BaO4Y2 (Pnma) / r²SCAN shifted to the HSE06 gap / n (E ∥ a, λ = 589 nm) 1.96 / refractive index nb at 589 nm 1.99 / index of refraction for c-polarized light (589 nm) 1.97
AcBaF5 (C2/c) / r²SCAN shifted to the HSE06 gap / refractive index n at 37° from [100] (λ = 589 nm) 1.55 / refractive index nb at 589 nm 1.56 / refractive index (589 nm, 40° from c) 1.56
CsFH (I4/mmm) / r²SCAN+rVV10 shifted to the HSE06 gap / refractive index at 589 nm (E ⊥ c) 1.47 / index of refraction for c-polarized light (589 nm) 1.51
BrC4ClN2S2 (Pnma) / r²SCAN+rVV10 shifted to the HSE06 gap / n (E ∥ a, λ = 589 nm) 3.21 / refractive index nb at 589 nm 1.66 / index of refraction for c-polarized light (589 nm) 2.30
AsDyO4 (I41/amd) / r²SCAN shifted to the HSE06 gap / refractive index at 589 nm (E ⊥ c) 1.78 / index of refraction for c-polarized light (589 nm) 1.87
NpO6RbSr2 (P21/c) / r²SCAN shifted to the HSE06 gap / refractive index nb at 589 nm 1.94 / refractive index at 589 nm nearly normal to the ab plane 1.95 / refractive index n at 9° from [100] (λ = 589 nm) 1.97
LiNa2NpO4 (P2/m) / r²SCAN shifted to the HSE06 gap / refractive index (589 nm, 52° from c) 1.74 / refractive index n at 36° from [100] (λ = 589 nm) 1.95 / refractive index nb at 589 nm 2.12
Cu3F4H2O2 (P21/c) / r²SCAN shifted to the HSE06 gap / refractive index nb at 589 nm 1.64 / index of refraction at 589 nm approximately perpendicular to the bc-plane 1.68 / refractive index (589 nm, 4° from c) 1.71